{"formula": "Bi12Rh3Ti", "sg": "R-3, No. 148", "case": "double counting: fixed, bands: r2scan, kelvin: 600", "xc": "r2SCAN+DMFT at 600 K with a fixed double counting", "smaller of the magnetic-ion shares of the valence and conduction band edge states in DMFT, taken as 0 when no gap exists or a wide band sets it [%]": 0.00}
{"formula": "Al2Mn3MoGe2", "sg": "P-4m2, No. 115", "case": "double counting: fixed, kelvin: 600", "xc": "r2SCAN+DMFT at 600 K with a fixed double counting", "smaller of the magnetic-ion shares of the valence and conduction band edge states in DMFT, taken as 0 when no gap exists or a wide band sets it [%]": 0.00}
{"formula": "NbC8", "sg": "P6/mmm, No. 191", "case": "double counting: fixed, bands: pbesol, kelvin: 600", "xc": "PBEsol+DMFT at 600 K with a fixed double counting", "smaller of the magnetic-ion shares of the valence and conduction band edge states in DMFT, taken as 0 when no gap exists or a wide band sets it [%]": 0.00}
{"formula": "Pd4TiSc2SbTe3", "sg": "P-42m, No. 111", "case": "double counting: fixed, bands: pbesol, kelvin: 600", "xc": "PBEsol+DMFT at 600 K with a fixed double counting", "smaller of the magnetic-ion shares of the valence and conduction band edge states in DMFT, taken as 0 when no gap exists or a wide band sets it [%]": 0.00}